Simulation summary

compound; space group; functional; remark; energy relative to the composition-weighted average of SnGeSi and PbGeSi in their C2/m forms [meV per atom]
Sn3PbGe4Si4; P1; vdW-DF2; doubtful: it includes the strain energy of another functional's geometry; 6.378